First-principles data

[GGA-PBEsol] Sr2Cu3GaSn4 (P-4m2): volume of the unit cell = 221.7 Å³, number of formula units Z = 1, volume per atom = 22.17 Å³
[GGA-PBEsol] BaCaAg2Sn2 (Imm2): volume of the unit cell = 316.5 Å³, number of atoms in the cell = 12, volume per atom = 26.38 Å³
[Stillinger-Weber (force field)] CdZnSSe (R3m): unit cell volume (hexagonal axes, 12 atoms) = 285.8 Å³
[PET-OMat-S (machine-learned potential)] CoPd3Si4 (Pm): cell volume V = 113.4 Å³, number of formula units Z = 1
[rev-vdW-DF2] PbCdSSe (P-6m2): conventional cell volume (Z = 2) = 264.9 Å³
[PET-OMat-S (machine-learned potential)] ScTa2Fe3 (P4/mmm): cell volume V (6 atoms) = 87.65 Å³
[GGA-PBEsol] LiIn2BiS2 (I-4m2): volume of the conventional unit cell = 319.7 Å³, number of atoms in the cell = 12
[r2SCAN meta-GGA] NaAg2CuTe2 (R3m): volume of the conventional unit cell (hexagonal axes, Z = 3) = 436.9 Å³
[GGA-PBEsol] Ta2WGe2 (P4/mbm): volume of the conventional unit cell (Z = 2) = 158.7 Å³
[rigid-ion Morse (force field)] Mg3Zn2O5 (C2/m): unit-cell volume (20 atoms) = 186.7 Å³, volume per atom = 9.335 Å³
[r2SCAN meta-GGA] Ba8Bi2O11 (Cm): unit-cell volume (42 atoms) = 853.0 Å³
[r2SCAN meta-GGA] Ba2CeTa2N6 (I4/mmm): volume of the unit cell = 350.0 Å³, number of atoms in the cell = 22
[GGA-PBE] hexagonal Mn5Si3 (P63/mcm): unit cell volume (Z = 2) = 184.6 Å³
[GGA-PBEsol] CaAl2Te4 (I422): unit cell volume = 424.3 Å³, number of formula units Z = 2
[PET-OMAD-S (machine-learned potential)] AlBAs2 (R3m): cell volume V (hexagonal axes, 12 atoms) = 218.1 Å³
[r2SCAN meta-GGA] SmPtSn (Pnma): unit cell volume = 271.1 Å³, number of atoms in the cell = 12, volume per atom = 22.59 Å³
[GGA-PBEsol] NbAgCo4 (F-43m): volume of the conventional unit cell (Z = 4) = 292.2 Å³
[r2SCAN meta-GGA] Ca2InS2Cl3 (C2/m): conventional cell volume = 924.5 Å³, number of formula units Z = 4, volume per atom = 28.89 Å³
[r2SCAN meta-GGA] ScZrRuIr (Imm2): unit cell volume = 135.9 Å³, number of formula units Z = 2
[MACE-MPA-0+D3(BJ) (machine-learned potential)] Sc2O3 (C2/m): volume of the unit cell (Z = 4) = 241.9 Å³
[r2SCAN meta-GGA] SrRuO5 (P6422): unit cell volume (Z = 6) = 714.8 Å³
[vdW-DF3-opt1] PbZn4SSe4 (R3m): cell volume (hexagonal axes) = 726.2 Å³, number of formula units Z = 3, volume per atom = 24.21 Å³
[GGA-PBEsol] CsTaOBrCl3 (P1): volume of the conventional unit cell = 199.9 Å³, number of formula units Z = 1
[r2SCAN+rVV10] GdBiCuO4 (I4mm): conventional cell volume = 186.3 Å³, number of formula units Z = 2